Computed values

| Crystal | Symmetry | experimental value | Theory | Result |
|---|---|---|---|---|
| CoCsIO6 | P312 | - | r²SCAN shifted to the HSE06 gap | refractive index at long wavelengths 1.93; electronic permittivity 3.71; refractive index at 589 nm 1.99; birefringence at long wavelengths 0.178; birefringence at 589 nm 0.218; Abbe number 17 |
| Mn2FeTa6O18 | C2/m | - | r²SCAN+U shifted to the HSE06 gap | refractive index at long wavelengths 2.25; electronic permittivity 5.04; refractive index at 589 nm 2.35; birefringence at long wavelengths 0.045; birefringence at 589 nm 0.033; onset of direct absorption at 1 per μm 3.03 eV |
| Np3LiCs2O12 | R-3m | - | r²SCAN shifted to the HSE06 gap with spin–orbit coupling | refractive index at long wavelengths 2.09; electronic permittivity 4.37; refractive index at 589 nm 2.23; birefringence at long wavelengths 0.148; birefringence at 589 nm 0.271; onset of direct absorption at 1 per μm 2.56 eV |
| C12H18AgN5O3S | Pmn21 | - | r²SCAN+rVV10 shifted to the HSE06 gap | refractive index at long wavelengths 1.73; electronic permittivity 2.99; refractive index at 589 nm 1.76; birefringence at long wavelengths 0.126; birefringence at 589 nm 0.148; Abbe number 29 |
| Ba3GdIrO6 | R-3c | - | r²SCAN shifted to the HSE06 gap | refractive index at long wavelengths 2.15; electronic permittivity 4.63; refractive index at 589 nm 2.22; birefringence at long wavelengths 0.127; birefringence at 589 nm 0.153; Abbe number 19 |
| C13H9N4S3 | P-1 | - | r²SCAN+rVV10 shifted to the HSE06 gap | refractive index at long wavelengths 2.26; electronic permittivity 5.12; birefringence at long wavelengths 1.156 |
| MgTlBr2Cl | P4/mmm | - | r²SCAN+rVV10 shifted to the HSE06 gap | refractive index at long wavelengths 1.99; electronic permittivity 3.95; refractive index at 589 nm 2.05; birefringence at long wavelengths 0.008; birefringence at 589 nm 0.011; Abbe number 24 |
| Zn2SrF6 | C2/m | - | r²SCAN shifted to the HSE06 gap | refractive index at long wavelengths 1.44; electronic permittivity 2.06; refractive index at 589 nm 1.44; birefringence at long wavelengths 0.009; birefringence at 589 nm 0.009; Abbe number 95 |
| C4H10N3O5P | P-1 | - | r²SCAN+rVV10 shifted to the HSE06 gap | refractive index at long wavelengths 1.64; electronic permittivity 2.68; refractive index at 589 nm 1.67; birefringence at long wavelengths 0.288; birefringence at 589 nm 0.317; Abbe number 28 |
| ScLi2KCl6 | R3 | - | r²SCAN shifted to the HSE06 gap | refractive index at long wavelengths 1.70; electronic permittivity 2.88; refractive index at 589 nm 1.72; birefringence at long wavelengths 0.001; birefringence at 589 nm 0.001; Abbe number 37 |
| Pb2RbCsAs2 | P3m1 | - | r²SCAN shifted to the HSE06 gap with spin–orbit coupling | refractive index at long wavelengths 3.39; electronic permittivity 11.5; refractive index at 589 nm 3.50; birefringence at long wavelengths 0.622; birefringence at 589 nm 0.925; onset of direct absorption at 1 per μm 0.54 eV |
| KSnSO4F | P-1 | - | r²SCAN shifted to the HSE06 gap | refractive index at long wavelengths 1.68; electronic permittivity 2.84; refractive index at 589 nm 1.71; birefringence at long wavelengths 0.033; birefringence at 589 nm 0.038; Abbe number 32 |
| VRbS3 | Cmc21 | - | r²SCAN+rVV10 shifted to the HSE06 gap | refractive index at long wavelengths 2.72; electronic permittivity 7.40; refractive index at 589 nm 3.97; birefringence at long wavelengths 0.382; birefringence at 589 nm 1.838; onset of direct absorption at 1 per μm 1.82 eV |
| Y3Ag4ScS8 | R-3m | - | r²SCAN+rVV10 shifted to the HSE06 gap | refractive index at long wavelengths 2.59; electronic permittivity 6.72; refractive index at 589 nm 2.77; birefringence at long wavelengths 0.094; birefringence at 589 nm 0.133; onset of direct absorption at 1 per μm 3.02 eV |
| C16H14N2O4 | P-1 | - | r²SCAN+rVV10 shifted to the HSE06 gap | refractive index at long wavelengths 1.85; electronic permittivity 3.44; refractive index at 589 nm 1.94; birefringence at long wavelengths 0.638; birefringence at 589 nm 0.780; Abbe number 12 |
| PbLiP | R-3m | - | r²SCAN+rVV10 shifted to the HSE06 gap | refractive index at long wavelengths 3.64; electronic permittivity 13.3; refractive index at 589 nm 4.27; birefringence at long wavelengths 0.045; birefringence at 589 nm 0.982; onset of direct absorption at 1 per μm 0.98 eV |
| C10H6O2S2 | P21/c | - | r²SCAN+rVV10 shifted to the HSE06 gap | refractive index at long wavelengths 1.99; electronic permittivity 3.95; refractive index at 589 nm 2.14; birefringence at long wavelengths 0.071; birefringence at 589 nm 0.113; Abbe number 6.2 |
| Rb2HgGeBr6 | R-3 | - | r²SCAN+rVV10 shifted to the HSE06 gap | refractive index at long wavelengths 2.39; electronic permittivity 5.69; refractive index at 589 nm 2.34; birefringence at long wavelengths 0.026; birefringence at 589 nm 0.031; onset of direct absorption at 1 per μm 1.93 eV |
| Ca3YMn3O15B4 | Pm | - | r²SCAN+U shifted to the HSE06 gap | refractive index at long wavelengths 1.86; electronic permittivity 3.45; refractive index at 589 nm 1.90; birefringence at long wavelengths 0.048; birefringence at 589 nm 0.055; Abbe number 26 |
| Sn2BaTl2S4 | C2/m | - | r²SCAN+rVV10 shifted to the HSE06 gap | refractive index at long wavelengths 3.15; electronic permittivity 9.94; refractive index at 589 nm 3.19; birefringence at long wavelengths 0.586; birefringence at 589 nm 1.099; onset of direct absorption at 1 per μm 0.86 eV |
| C13H9N3O5 | P21 | - | r²SCAN+rVV10 shifted to the HSE06 gap | refractive index at long wavelengths 1.91; electronic permittivity 3.63; refractive index at 589 nm 2.01; birefringence at long wavelengths 0.380; birefringence at 589 nm 0.466; Abbe number 9.1 |
| LaMgInSe3 | Cmcm | - | r²SCAN+rVV10 shifted to the HSE06 gap | refractive index at long wavelengths 2.63; electronic permittivity 6.92; refractive index at 589 nm 2.92; birefringence at long wavelengths 0.135; birefringence at 589 nm 0.187; onset of direct absorption at 1 per μm 2.62 eV |
| ScMgRbO3 | Cmcm | - | r²SCAN shifted to the HSE06 gap | refractive index at long wavelengths 1.79; electronic permittivity 3.22; refractive index at 589 nm 1.82; birefringence at long wavelengths 0.059; birefringence at 589 nm 0.062; Abbe number 44 |
| SrK2P2O7 | P21/c | - | r²SCAN shifted to the HSE06 gap | refractive index at long wavelengths 1.56; electronic permittivity 2.43; refractive index at 589 nm 1.57; birefringence at long wavelengths 0.023; birefringence at 589 nm 0.024; Abbe number 78 |
| U2AcCs3S9 | P-3m1 | - | r²SCAN+rVV10 shifted to the HSE06 gap | refractive index at long wavelengths 2.74; electronic permittivity 7.53; refractive index at 589 nm 2.32; birefringence at long wavelengths 0.098; birefringence at 589 nm 1.100; onset of direct absorption at 1 per μm 1.53 eV |
| NaCa2Al2(PO4)2(OH)F4·2H2O | P21/m | refractive index 1.565 (morinite, at 589 nm, greatest principal value) | r²SCAN shifted to the HSE06 gap | refractive index at long wavelengths 1.56; electronic permittivity 2.42; refractive index at 589 nm 1.57; birefringence at long wavelengths 0.018; birefringence at 589 nm 0.019; Abbe number 91 |
| C28H36S2 | P-1 | - | r²SCAN+rVV10 shifted to the HSE06 gap | refractive index at long wavelengths 1.83; electronic permittivity 3.34; refractive index at 589 nm 1.90; birefringence at long wavelengths 0.411; birefringence at 589 nm 0.522; Abbe number 13 |
| ZnSr2Te3 | Pnma | - | r²SCAN+rVV10 shifted to the HSE06 gap | refractive index at long wavelengths 2.58; electronic permittivity 6.66; refractive index at 589 nm 2.83; birefringence at long wavelengths 0.016; birefringence at 589 nm 0.021; onset of direct absorption at 1 per μm 2.39 eV |
| Ba3WO6 | P1 | - | r²SCAN shifted to the HSE06 gap | refractive index at long wavelengths 2.06; electronic permittivity 4.22; refractive index at 589 nm 2.11; birefringence at long wavelengths 0.007; birefringence at 589 nm 0.008; Abbe number 29 |
| C6H18Si2Te | C2/c | - | r²SCAN+rVV10 shifted to the HSE06 gap | refractive index at long wavelengths 1.70; electronic permittivity 2.90; refractive index at 589 nm 1.73; birefringence at long wavelengths 0.108; birefringence at 589 nm 0.120; Abbe number 31 |
| K3Ac2InS6 | C2/m | - | r²SCAN+rVV10 shifted to the HSE06 gap | refractive index at long wavelengths 2.16; electronic permittivity 4.67; refractive index at 589 nm 2.28; birefringence at long wavelengths 0.105; birefringence at 589 nm 0.147; Abbe number 11 |
| Ga2SbS4 | P4/nnc | - | r²SCAN shifted to the HSE06 gap | refractive index at long wavelengths 2.62; electronic permittivity 6.87; refractive index at 589 nm 2.84; birefringence at long wavelengths 0.121; birefringence at 589 nm 0.167; Abbe number 9.0 |